1. amorphous La2Si2O7, interstitial Pt: HSE06 (remark: this method missed its lab check; a learned potential made the glass; often inside a band) SD of vertical charge transition level from E_VBM across defect sites (q: +2 → +3) 0.19 eV
2. melt-quenched amorphous In–O (40 at.% In and 60 at.% O), In-site Mn: HSE06 (remark: this method missed its lab check; a learned potential made the glass) SD of vertical charge transition level from E_VBM across defect sites (q: +2 → +1) 0.30 eV, SD of vertical charge transition level from E_VBM across defect sites (q: 0 → +1) 0.14 eV, SD of vertical charge transition level from E_VBM across defect sites (q: -1 → 0) 0.26 eV
3. melt-quenched amorphous Zr–O (33.3 at.% Zr and 66.7 at.% O), Zr-site S: HSE06 (remark: this method missed its lab check; a learned potential made the glass) SD of vertical charge transition level from E_VBM across defect sites (q: +1 → 0) 0.27 eV, SD of vertical charge transition level from E_VBM across defect sites (q: -1 → 0) 0.41 eV
4. amorphous GeO2, P on O's site: HSE06 (remark: this method missed its lab check; a learned potential made the glass; often inside a band) SD of vertical charge transition level from E_VBM across defect sites (q: 0 → -1) 0.26 eV
5. melt-quenched amorphous La–Al–O (20 at.% La, 20 at.% Al and 60 at.% O), O-site C: HSE06 (remark: this method missed its lab check; a learned potential made the glass) SD of vertical charge transition level from E_VBM across defect sites (q: -2 → -1) 0.16 eV
6. melt-quenched amorphous La–O (40 at.% La and 60 at.% O), interstitial Ag atom: HSE06 (remark: this method missed its lab check; a learned potential made the glass) SD of vertical charge transition level from E_VBM across defect sites (q: +3 → +2) 0.25 eV, SD of vertical charge transition level from E_VBM across defect sites (q: +2 → +1) 0.56 eV, SD of vertical charge transition level from E_VBM across defect sites (q: 0 → +1) 0.20 eV, SD of vertical charge transition level from E_VBM across defect sites (q: 0 → -1) 0.17 eV, SD of vertical charge transition level from E_VBM across defect sites (q: -1 → 0) 0.15 eV
7. melt-quenched amorphous Ga–O (40 at.% Ga and 60 at.% O), Ga-site In: HSE06 (remark: this method missed its lab check; a learned potential made the glass) SD of vertical charge transition level from E_VBM across defect sites (q: -2 → -1) 0.15 eV
8. melt-quenched amorphous silicon-nitrogen (42.9 at.% Si and 57.1 at.% N), holes trapped by the film itself: HSE06 (remark: this method missed its lab check in oxides; a learned potential made the glass) SD of vertical charge transition level from E_VBM across defect sites (q: +1 → 0) 0.15 eV